compound & space group & system & theory & remark & result \\
\hline
Pb4Zr3TiO12 (PZT 75/25) & Pm, No. 6 & - & r²SCAN & signs depend on the cell's orientation & piezoelectric modulus e11 -4.71 C/m2; piezoelectric modulus e12 0.00 C/m2; piezoelectric modulus e13 2.27 C/m2; piezoelectric modulus e15 0.19 C/m2; piezoelectric modulus e24 3.36 C/m2; piezoelectric modulus e26 -2.36 C/m2 \\
ZrIr4Zn2Sn & P4/mmm, No. 123 & 193Ir Mössbauer resonance & r²SCAN & - & chemical isomer shift of Ir relative to iridium metal -0.53 mm/s \\
Si2CGe & Pmm2, No. 25 & -2.25% uniaxial strain along [010] & GGA-PBEsol & doubtful & λ 0.272; electronic mean free path ℓ at room temperature 10.92 nm \\
MoFeRh6 & P4/mmm, No. 123 & - & r²SCAN & - & average volume of molybdenum atoms by Bader partitioning 12.2 Å³; average volume of iron atoms by Bader partitioning 10.2 Å³; average volume of rhodium atoms by Bader partitioning 14.6 Å³ \\
Pd3Au2Sn2 & C2/m, No. 12 & - & r²SCAN & - & C44 6.2 GPa; C55 20.3 GPa; C66 36.3 GPa; C15 -12.4 GPa; C25 2.4 GPa; C35 23.0 GPa \\
IrAl5 & Pmmm, No. 47 & - & HISS & - & calculated energy band gap 0.00 eV \\
Ba3AlO4F & Pnma & (100) surface, ending in O (out of OF) over F (out of OF), 2 Ba, Al, 2 O, Ba, O, O, Ba, 2 O, Al, 2 Ba, OF, OF and 2 Ba, from the bulk band edges & r²SCAN & - & surface ionization energy 4.70 eV \\
SrIr2Al2 & P4/nmm, No. 129 & - & r²SCAN & - & density of states at the Fermi energy 0.33 per eV per atom \\
SrSi6N8 & Imm2 & Sr vacancy, in the growth that favours it most & r²SCAN with HSE06 band edges & - & formation energy with the Fermi level at midgap 4.02 eV \\
ZrTe2 (0001) on ZnSiAs2 (110) & - & - & r²SCAN+rVV10 & - & shortest nearest-neighbour distance across the interface 3.55 angstrom; interfacial dipole 0.04 eV \\
Y2WO6 (yttrium oxytungstate) & P42/mnm, No. 136 & - & r²SCAN shifted to the HSE06 gap & - & ordinary index no at 589 nm (E ⊥ c) 2.13; n (E ∥ c, λ = 589 nm) 2.19 \\
ZrNbCo4Sn2 & P4/mmm, No. 123 & - & r²SCAN+rVV10 & - & mass density 9.19 g/cm^3; formation energy with respect to competing phases 20 meV per atom; cohesive energy 5.27 eV/atom; N(EF) 0.17 per eV per atom \\
L21 GdAg2In & - & - & HSE & - & N(E) within ~0.4 eV of EF 0.299 states/eV per atom; spin polarisation in the vicinity of the Fermi level -13.93 %; maximum local spin moment 7.149 μB \\
HfNi4Ag & F-43m, No. 216 & - & r²SCAN & - & Hf 5d PDOS at EF (states/eV/Hf atom) 0.25; Ni 3d PDOS at EF (states/eV/Ni atom) 0.76; Ag 4d PDOS at EF (states/eV/Ag atom) 0.032 \\
SrRhIr2Ga4 & R-3m, No. 166 & - & r²SCAN & - & Sr 4d PDOS at EF (states/eV/Sr atom) 0.68; Rh 4d PDOS at EF (states/eV/Rh atom) 0.48; Ir 5d PDOS at EF (states/eV/Ir atom) 0.52; Ga 4s PDOS at EF (states/eV/Ga atom) 0.033; Ga 4p PDOS at EF (states/eV/Ga atom) 0.21 \\
C12H18BaN8O10 & C2, No. 5 & - & r²SCAN+rVV10 & - & first-neighbor distance r(N–H) 1.02 angstrom; first-neighbor distance r(C–H) 1.08 angstrom; first-neighbor distance r(O–N) 1.23 angstrom; first-neighbor distance r(C–O) 1.26 angstrom; first-neighbor distance r(C–N) 1.32 angstrom; shortest C–C bond length 1.37 angstrom \\